Computed values

β-Si3N4 [P63/m], Mg on Si's site next to P on Si's site | hybrid DFT (HSE06) (remark: shallow levels aren't counted) | max. stable charge state 1 e | most negative thermodynamically stable charge state -3 e
Ga-Sn compound GaSn [Pm-3m, #221] | DFT (r2SCAN) | minimum gallium–tin bond distance d_min 3.10 Å
lanthanum indium boride La3InB [Pm-3m, #221] | DFT (r2SCAN) | real relative permittivity (n² − k²) at 633 nm -1.5 | imaginary part of the dielectric function at 633 nm 20
iron gold antimonide FeAuSb4 [P2_1/c, #14] | DFT (r2SCAN) | formation enthalpy 0.07 eV/atom